Simulation summary

Calculations on rhombohedral Mg2Mn3O8 (R3m, no. 160) with r²SCAN+U yield a μ0M of 0.75 T. With r²SCAN+rVV10, we obtain for monoclinic C14H8N2 (P2_1, no. 4) (remark: doubtful: this method may have relaxed the cell to another structure than the given one) a computed Eg (direct) of 2.861 eV. Calculations on orthorhombic BaP4Te2 (Pnma, no. 62) with HSE06 with spin–orbit coupling yield a conductivity-to-relaxation-time ratio (undoped, a direction, 900 K) of 0.00024 ×10¹⁸ per Ω m s, a relaxation-time-normalized electrical conductivity of the undoped crystal parallel to the b axis at 900 K of 0.00026 ×10¹⁸ per Ω m s and an intrinsic σ/τ along c at 900 K of 0.00031 ×10¹⁸ per Ω m s. With r²SCAN, we obtain for orthorhombic Pd5Al2Si (Pbam, no. 55) a resistivity–mean free path product along the worst axis of 18.5 ×10⁻¹⁶ Ω m². Calculations on Ti-Hf-O glass (cation ratio Ti:Hf = 63:37) with r²SCAN+rVV10 (remark: a learned potential made the glass) yield an average Z*(Hf) of 5.34 e, an average Z*(O) of -2.59 e and an average Z*(Ti) of 5.04 e. Calculations on a L12 Pt3Sn(311) slab (Pm-3m, no. 221) (d_slab = 3.6 Å) with HSE06 (remark: doubtful: it includes the strain energy of another functional's geometry) yield a γ_surf of 1.63 J m-2. Calculations on t-LaVO4 (+2% strain applied along the [100] axis) with SevenNet-l3i5 (machine-learned potential) yield a total energy per atom referenced to zero strain of 2.537 meV per atom and an applied uniaxial stress (σ > 0 for tension) of 2.517 GPa. Calculations on monoclinic SrCa2ScSe4 (P2/m, no. 10) with r²SCAN+rVV10 yield a L* of 40, a color coordinate a* of 0.00, a CIELAB b* (+ yellow, − blue) of -13 and a CIE 1976 a,b chroma of 13. With Boltzmann equation in the hybrid HSE06, we obtain for SrZrF6 (Cmme) (temperature: 300) an average κL at room temperature (HSE06, BTE) of 2.09 W/m·K, a lowest directional lattice thermal conductivity at room temperature from the Boltzmann transport equation with HSE06 of 1.68 W/m·K, a HSE06 Boltzmann-transport lattice thermal conductivity anisotropy (highest/lowest direction) at room temperature of 1.55, a mean ratio of phonon linewidth to phonon frequency at room temperature from the Boltzmann equation with HSE06 force constants of 5.49 % and a κC/(κP + κC) at room temperature (phonon BTE, HSE06) of 28.83 %. With r²SCAN, we obtain for hexagonal VMoSi (P-62m, no. 189) a PDOS(EF) of vanadium 3d orbitals per eV per atom of V of 0.53, a PDOS(EF) of molybdenum 4d orbitals per eV per atom of Mo of 0.29 and a PDOS(EF) of silicon 3p orbitals per eV per atom of Si of 0.052. Calculations on triclinic Ge3Te4 (P1, no. 1) with r²SCAN yield an E_f of 0.02 eV per atom. With r²SCAN+rVV10, we obtain for monoclinic Cs2Pa2NpSe6 (C2/m, no. 12) an E_f of -1.66 eV per atom. Calculations on triclinic C12H12CoN10O10S2 (P-1, no. 2) with r²SCAN+rVV10 yield an abs(CQ) for S of 12.5 MHz and a highest-frequency S NQR line of 6.47 MHz. With r²SCAN, we obtain for tetragonal Li3La2AlSn4 (P-4m2, no. 115) an abs(CQ) for Al of 0.673 MHz and a highest-frequency Al NQR line of 0.202 MHz. With r²SCAN, we obtain for tetragonal ordered Ba0.75Ca0.25F2 (I4/mmm, no. 139) a low-frequency dielectric constant of 8.3. With r²SCAN, we obtain for Si4CSn3 (R3m) a density of electronic states g(E) within roughly 0.2 eV on either side of the Fermi level of 0.132 states/eV per atom. Calculations on tetragonal Ta4FeGe (P4/mcc, no. 124) with r²SCAN yield a principal component of the electric field gradient at the tantalum site of 14.4 ×10²¹ V/m², a Ta quadrupolar asymmetry parameter ηQ of 0.59, an abs(CQ) for Ta of 1100 MHz, a highest-frequency Ta NQR line of 227 MHz, a principal component of the electric field gradient at the iron site of 3.19 ×10²¹ V/m² and a Fe quadrupolar asymmetry parameter ηQ of 0.04. With r²SCAN, we obtain for NaOCN (R3m) an effective mass of conduction electrons within the a–b plane of 0.55 mₑ and an electron effective mass along c of 0.99 mₑ. With r²SCAN+U with spin–orbit coupling, we obtain for rhombohedral Ca4NiO6 (R-3c, no. 167) (remark: The holes are so heavy that they may hop rather than move in bands, which the calculation assumes) an intrinsic S at T = 900 K (DOS scattering model) of -862 μV K⁻¹. Calculations on orthorhombic EuGe (Cmcm, no. 63) with r²SCAN yield an abs(CQ) for Ge of 51.8 MHz and a highest-frequency Ge NQR line of 8.36 MHz. With r²SCAN+rVV10, we obtain for monoclinic CoIr2S5 (C2/c, no. 15) a cell volume per atom of 15.8 A^3/atom. With r²SCAN, we obtain for tetragonal Mg4Zn5 (I4/mmm, no. 139) a mean Bader atomic volume of magnesium of 7.9 Å³ and a mean Bader atomic volume of zinc of 23.2 Å³. Calculations on tetragonal CrPt9Au2 (P4/mmm, no. 123) with MACE-MPA-0 (machine-learned potential) yield a C44 of 70.60 GPa, a νH of 0.374, a longitudinal wave velocity of the polycrystalline aggregate of 3.928 km/s, a transverse acoustic velocity vT in polycrystalline form of 1.764 km/s and an elastic-constant Debye temperature TD of 236.4 K. With r²SCAN, we obtain for Na4(AsO4)(OH) (Pnma) an effective hole mass parallel to a of 18 mₑ and a b-axis hole mass mh,b of 22 mₑ.